| Compound | Case | Functional | Total spin moment for q = +3 [Bohr magnetons] | Total spin moment for q = +1 [Bohr magnetons] |
|---|---|---|---|---|
| β-Ga2O3 | nearest-neighbor Al(Ga)–Ga(i) pair | HSE06 hybrid DFT | 0 | 0 |